Calculations on MgTaMoO6 (P42nm) with r²SCAN+U yield a volume per atom of 11.2 Å^3/atom.
With GGA-PBEsol, we obtain for Mg₂Hg₂SeTe₃ (P3m1, No. 156) a volume per atom of 32.5 Å^3/atom.